Simulation summary

[r²SCAN] tetragonal CaNi2GeSi (I4mm, No. 107): calculated energy band gap = 0.00 eV